Calculated properties

formula, symmetry, functional, result
NiAlP, F-43m, BLYP, unit cell volume 174.6 Å³; number of atoms in the cell 12
BaSrYBiO6, P222, DFT-r2SCAN, unit cell volume 617.2 Å³; number of formula units Z 4
Ge4S2SeTe, Pm, r²SCAN+rVV10, cell volume V 189.5 Å³; number of formula units Z 1; volume per atom 23.68 Å³
BaCaLa2In4, R-3m, DFT-r2SCAN, "unit cell volume (hexagonal axes, 24 atoms) 775.7 Å³"